Within r2SCAN+rVV10, MnOCl (P21/m) is found to have a barrier to sliding of 4.31 meV/Å² and a barrier to sliding, at the harder gap if there are two of 4.31 meV/Å².

Within r2SCAN+rVV10, C16H20Cl2CuN8O6 (P-1) is found to have an elastic constant (C44) of 19.1 GPa, an elastic constant (C55) of 13.9 GPa, an elastic constant (C66) of 11.5 GPa, an elastic constant (C14) of 4.7 GPa, an elastic constant (C15) of 6.0 GPa and an elastic constant (C16) of -0.3 GPa.

Within r²SCAN, MgAgP (F4̄3m, no. 216) (at a temperature of 300 K) is found to have a frequency below which heat is carried in 100 nm grains (50%) of 49 cm-1 and a frequency below which heat is carried in 100 nm grains (90%) of 187 cm-1.

Within HSE06, Fr3Zn2F8 (R-3m) is found to have a sizes of the largest moments within atomic spheres (F) of 0.18 μB.

Within r²SCAN, the (331) surface of Co2HfGe (Fm-3m) is found to have a work function of 4.27 eV.

Within r²SCAN, NiCuAu (Cmcm, no. 63) is found to have a states at Fermi level with spin-orbit coupling of 0.60 per eV per atom.

Y₂Pt₂Al (C2/c, no. 15) was studied in r²SCAN, where its interband ε2 (0.5 eV) equals 67, its interband ε2 (0.75 eV) equals 50, its interband ε2 (1 eV) equals 38, its interband ε2 (1.25 eV) equals 28, its interband ε2 (1.5 eV) equals 22 and its interband ε2 (2 eV) equals 15.

La₃Pd₄Si₄ (Immm, no. 71) was studied in r²SCAN, where its plasma energy equals 3.5 eV, its root mean square Fermi speed equals 0.37 ×10⁶ m/s, its coupling weighted logarithmic mean phonon energy equals 13 meV, its coupling weighted root mean square phonon energy equals 18 meV, its lambda times mean square phonon energy equals 240 meV² and its phonon energy below which half of lambda lies equals 12 meV.

Within PBEsol, HfSeI₂ (R3m, no. 160) (remark: doubtful: it relaxed to a cell whose proportions differ from the given one's by over 8%) is found to have a mean electron effective mass of 1.14 m_e.

NiSn (P213) was studied in HSE12s, where its lowest optical phonon at the zone centre (negative if imaginary) equals 70.99 cm⁻¹.

YPdAs (P6₃mc, no. 186) was studied in r²SCAN, where its mean Bader basin volume (Y) equals 15.1 Å³, its mean Bader basin volume (Pd) equals 21.3 Å³ and its mean Bader basin volume (As) equals 23.3 Å³.

Rb₂TeI₄Br₂ (C2/m, no. 12) was studied in r2SCAN+rVV10 shifted to the HSE06 gap, where its refractive index at long wavelengths equals 2.42, its electronic permittivity equals 5.86, its refractive index at 589 nm equals 2.91, its birefringence at long wavelengths equals 0.284, its birefringence at 589 nm equals 0.698 and its onset of direct absorption at 1 per μm equals 2.36 eV.

NaScO₂ (P6₃/mmc, no. 194) was studied in PBEsol, where its density equals 3.542 g/cm³, its mean distance to the nearest neighbour equals 2.204 Å, its lattice constant a equals 3.144 Å, its lattice constant c equals 10.95 Å and its mean distance from the O site to its 6 nearest neighbours equals 2.283 Å.

Cs₄BaSr₃Bi₄ (I4̄2m, no. 121) (+1.6% biaxial strain parallel to (001)) was studied in PET-OMat-S (machine-learned potential), where its lowest optical phonon at the zone centre (negative if imaginary) equals 21.82 cm⁻¹.

Ca₅Al₉ (R3̄m, no. 166) was studied in r²SCAN, where its interband ε2 (0.5 eV) equals 54, its interband ε2 (0.75 eV) equals 49, its interband ε2 (1 eV) equals 41, its interband ε2 (1.25 eV) equals 27, its interband ε2 (1.5 eV) equals 22 and its interband ε2 (2 eV) equals 22.

Within r2SCAN shifted to the HSE06 gap with spin–orbit coupling, La2PoO2 (I4/mmm) is found to have a computed onset above band gap of 0.17 eV, an onset of direct absorption at 10 per μm of 2.53 eV, a direct absorption at 589 nm of 4.1 per μm and an efficiency of an ideal solar cell 0.5 μm thick by direct absorption of 21.4 %.